Calculated properties

Within r2SCAN+rVV10, BaPuO₃ (Pnma, orthorhombic) is found to have a bulk modulus K of 129 GPa.

Rb₃La₃HfS₈ (R3̄m, rhombohedral) was studied in r2SCAN+rVV10 shifted to the HSE06 gap, where its ordinary-ray index of refraction at a wavelength of 589 nm equals 2.34 and its refractive index along the c axis at 589 nm equals 2.15.

Within N12, LaRh (P2₁/m, monoclinic) is found to have a density of states within about 0.4 eV of the Fermi energy of 0.536 states/eV per atom.

Within r2SCAN+rVV10, Y₅Ga₂Sb₂ (Cmce, orthorhombic) is found to have an average Y Bader charge of 1.57 e, an average Ga Bader charge of -2.04 e and an average Sb Bader charge of -1.89 e.

the InₓGa₁₋ₓAs (x = 0.9375)–InₓAl₁₋ₓAs (x = 0.8125) heterointerface on a (001) InP substrate was studied in HSE06+SOC, where its CBM of In₀.₈₁₂₅Al₀.₁₈₇₅As relative to In₀.₉₃₇₅Ga₀.₀₆₂₅As equals 0.266 eV, its VBM of In₀.₉₃₇₅Ga₀.₀₆₂₅As relative to In₀.₈₁₂₅Al₀.₁₈₇₅As equals 0.139 eV, its calculated bandgap of In₀.₉₃₇₅Ga₀.₀₆₂₅As equals 0.346 eV and its calculated bandgap of In₀.₈₁₂₅Al₀.₁₈₇₅As equals 0.751 eV.

Within r2SCAN, ScRhP (Pnma, orthorhombic) is found to have a Sc 3d partial density of states at the Fermi level per eV per Sc atom of 0.65, a Rh 4d partial density of states at the Fermi level per eV per Rh atom of 0.79 and a P 3p partial density of states at the Fermi level per eV per P atom of 0.36.

Within r2SCAN, EuMnRhGe₂ (I4̄m2, tetragonal) is found to have a density of states at the Fermi level of 0.74 per eV per atom.

Within r2SCAN, Ti₄SnSe₈ (R3̄m, rhombohedral) is found to have a slope of ln(magnetic moment) vs. ln(volume) of 1.14 and a modulus of hydrostatic compression of 35.2 GPa.

MnIrNiAl (Pmmm, orthorhombic) was studied in WC, where its density of states within about 0.2 eV of the Fermi energy equals 0.430 states/eV per atom, its average Fermi velocity equals 4.155 10⁵ m/s, its spin polarization near the Fermi level equals 10.25 % and its max. atomic spin moment ms equals 3.305 μB.

Within r2SCAN+D3(BJ)-ATM+SOC, SrBiBS₄ (C2/m, monoclinic) is found to have an electron effective mass of 0.71 m₀.

CaAl₄As₄Se (R3m, rhombohedral) was studied in r2SCAN+D3(BJ), where its hole effective mass (harmonic mean over directions) equals 0.380 m₀.

monoclinic WO₂ was studied in r2SCAN+U, where its electron effective mass equals 1.60 m₀.

Within r2SCAN+SOC, Al₂GeO (I4̄2d, tetragonal) (remark: The undoped crystal's own electrons and holes change the coefficient by 10 μV/K or more up to 10²⁰ per cm³ at 300 K, up to 10²¹ at 600 K and up to 10²¹ at 900 K, and the second set's often at heavier doping and lower temperature too. Those values hang on the overlap, and on giving electrons and holes the same relaxation time. r2SCAN can close a real gap. HSE06 gives these bands no gap) is found to have a σa/τ (undoped, 300 K) of 44 ×10¹⁸ per Ω m s, a σa/τ (undoped, 600 K) of 46 ×10¹⁸ per Ω m s, a σa/τ (undoped, 900 K) of 50 ×10¹⁸ per Ω m s, an undoped electrical conductivity over relaxation time along the c axis at 300 K of 31 ×10¹⁸ per Ω m s, an undoped electrical conductivity over relaxation time along the c axis at 600 K of 33 ×10¹⁸ per Ω m s and an undoped electrical conductivity over relaxation time along the c axis at 900 K of 36 ×10¹⁸ per Ω m s.

Within r2SCAN, CaCu₂Zn₁₀ (Fmmm, orthorhombic) is found to have a bulk modulus K of 89 GPa.

Within r2SCAN+rVV10 with HSE06 band edges, Pnma NdBO₃(011)/Cm ScAl₃N₄(010) [wurtzite (11-20)] (remark: 4f levels left out) is found to have a VBM of NdBO₃ relative to ScAl₃N₄ of -1.12 eV and a CBM of NdBO₃ relative to ScAl₃N₄ of 0.27 eV.

Within r2SCAN+U, Tl₂NpCl₆ (P2₁/c, monoclinic) is found to have an E_above_hull of 0.0 meV atom⁻¹ and a ρ_calc of 4.85 g/cm^3.

Sc₆Ga₅Sb (Cmmm, orthorhombic) was studied in r2SCAN, where its magnetic moment equals 0.00 μ_B/atom.

spinel CdIn₂O₄ (Fd3̄m, cubic) ((111) plane strained biaxially by +2.4%, remaining dimensions unchanged) was studied in HSE06, where its calculated Eg (direct) equals 2.360 eV, its E(ε) − E(0) equals 16.08 meV atom⁻¹ and its avg. in-plane stress (+ = tension) equals 7.346 GPa.

A Tb dopant on a La site in Li₅La₅Si₄N₁₂ (P4̄b2, tetragonal) (Wyckoff position 8i (0.12, 0.88, 0.27), at the chemical potential limit that most favours the defect) was studied in r2SCAN with HSE06 band edges, where its ΔHf (EF = E_VBM + Eg/2) equals 0.24 eV.

Be2GeO4 (I-42d) was studied in PBEsol, where its magnetic moment equals 0.00 μ_B/atom.

PrCu2Sn2 (P4/nmm) was studied in HSE06, where its magnetic moment equals 0.41 μ_B/atom.

Within r2SCAN, Sr₂RuAlO₆ (Fm3̄m, cubic) (under biaxial strain of +0.5% in the (001) plane) (remark: not the ground state) is found to have a calculated electronic band gap of 0.54 eV.

Within r2SCAN, Sc3In5O12 (R-3) is found to have a ρ_calc of 5.90 g/cm^3, an E_hull (compound itself excluded from the hull) of 22 meV atom⁻¹ and an energy of cohesion of 5.49 eV/atom.

Within PBEsol, BaPt₂P₄ (Immm, orthorhombic) is found to have a lowest zone-centre optic mode frequency (negative when imaginary) of 55.41 cm^-1, an electron-phonon coupling constant λ of 0.271 and an electronic mean free path at T = 300 K of 13.74 nm.

BaBiO3 (R-3) was studied in r2SCAN, where its average Bader volume per Ba atom equals 25.4 Å³, its average Bader volume per Bi atom equals 16.7 Å³ and its average Bader volume per O atom equals 16.5 Å³.

K₂TlGaF₆ (R3̄, rhombohedral) was studied in HSE06, where its calculated electronic band gap equals 5.89 eV.

Na5Y4Si4O16F (I-4) was studied in r2SCAN, where its conduction-band Fröhlich electron–phonon coupling constant equals 2.89, its electron polaron binding energy equals 176 meV, its conduction-band polaron mass equals 0.97 m₀, its hole–LO-phonon Fröhlich coupling αh equals 11.1 and its mean longitudinal optical phonon energy equals 59 meV.

Within HSE06, La₃TcO₆(BO₃) (P6₃, hexagonal) is found to have a calculated minimum direct band gap of 2.55 eV.

Within LDA, RbAgSiCl₆ (P312, trigonal) (remark: doubtful) is found to have a hole effective mass (harmonic mean over directions) of 3.490 m₀.

δ-AuSn was studied in the RPA on formation and cohesion (on r2SCAN's orbitals) (remark: from white Sn), where its formation energy in the random phase approximation equals -0.153 eV/atom. Experimentally, AuSn (P63/mmc) has a formation enthalpy of -30.1 kJ/mol (NiAs type, 298 K).

Within HSE06, BaTbMn₂O₆ (P2₁/c, monoclinic) (remark: 4f levels left out) is found to have a calculated bandgap Eg for a single spin orientation of 4.28 eV.

La₂HfVN₅ (Cmc2₁, orthorhombic) was studied in r2SCAN, where its mean atomic volume equals 14.3 A^3/atom.